Calculated properties

CmBr3 (space group Cmcm) by r2SCAN+rVV10 shifted to the HSE06 gap → refractive index extrapolated to infinite wavelength 2.07, high-frequency dielectric constant 4.29, n at 589 nm 2.13, static electronic birefringence 0.102, birefringence at 589 nm 0.114, Abbe number 27
La2UN4 (space group Pbam) by r2SCAN shifted to the HSE06 gap → refractive index extrapolated to infinite wavelength 2.78, high-frequency dielectric constant 7.73, n at 589 nm 3.01, static electronic birefringence 0.040, birefringence at 589 nm 0.064, threshold energy for direct absorption of 1 per micrometer 2.75 eV
VNaP2S6 (space group Fdd2, orthorhombic) by r2SCAN shifted to the HSE06 gap → refractive index extrapolated to infinite wavelength 2.17, high-frequency dielectric constant 4.71, n at 589 nm 2.30, static electronic birefringence 0.172, birefringence at 589 nm 0.214, threshold energy for direct absorption of 1 per micrometer 2.43 eV
K3SrP2O8 (space group C2/m, monoclinic) by r2SCAN shifted to the HSE06 gap → refractive index extrapolated to infinite wavelength 1.82, high-frequency dielectric constant 3.32, static electronic birefringence 0.651, birefringence at 589 nm 0.680, threshold energy for direct absorption of 1 per micrometer 1.93 eV, theoretical E_onset − E_g 0.00 eV
GaPO2S2 (space group P1, triclinic) by r2SCAN shifted to the HSE06 gap → refractive index extrapolated to infinite wavelength 1.94, high-frequency dielectric constant 3.77, n at 589 nm 1.99, static electronic birefringence 0.287, birefringence at 589 nm 0.324, Abbe number 27
TaUK2O6 (space group Fm-3m, cubic) by r2SCAN+U shifted to the HSE06 gap → refractive index extrapolated to infinite wavelength 2.03, high-frequency dielectric constant 4.14, n at 589 nm 2.09, Abbe number 27, threshold energy for direct absorption of 1 per micrometer 4.88 eV, theoretical E_onset − E_g 1.09 eV
SrFe2(PO4)2·2H2O (space group C2/m, monoclinic) by r2SCAN+U shifted to the HSE06 gap → refractive index extrapolated to infinite wavelength 1.70, high-frequency dielectric constant 2.89, n at 589 nm 1.72, static electronic birefringence 0.043, birefringence at 589 nm 0.045, Abbe number 59
Cr2GaKO8 (space group C2/m, monoclinic) by r2SCAN shifted to the HSE06 gap → refractive index extrapolated to infinite wavelength 1.99, high-frequency dielectric constant 3.97, n at 589 nm 2.07, static electronic birefringence 0.052, birefringence at 589 nm 0.053, Abbe number 16